Calculated properties

We ran PBE+D3(BJ) on WSTe (P-3m1) and found that its cell volume V (6 atoms) is 124.0 Å³.

When rhombohedral In$_{4}$GaPAs$_{4}$ (R3m, #160) is calculated with DFT (PBEsol), the conventional cell volume (hexagonal axes) is 796.4 Å³ and the number of atoms in the cell is 30.

When SrBeSi2S6 (I4/mcm) is calculated with r2SCAN+rVV10, the unit-cell volume is 899.2 Å³ and the number of atoms in the cell is 40.

When monoclinic Ru$_{5}$PtAl$_{6}$ (C2/m, #12) is calculated with SG4, the volume of the unit cell is 318.1 Å³ and the number of atoms in the cell is 24.

When orthorhombic molybdenum(VI) oxide (Ama2, #40) is calculated with r2SCAN+U, the unit cell volume (16 atoms) is 254.2 Å³.

When Pd5Si2F2 (P21) is calculated with DFT (r2SCAN), the cell volume V is 1155 Å³ and the number of formula units Z is 8.

When tetragonal La$_{2}$Y$_{2}$Sb$_{3}$Bi (I4/mmm, #139) is calculated with DFT (r2SCAN), the unit cell volume (Z = 2) is 529.8 Å³.

We ran DFT (r2SCAN) on tetragonal potassium tetrafluoroargentate(II) (I4/mmm, #139) and found that its cell volume V is 244.7 Å³ and its number of formula units Z is 2.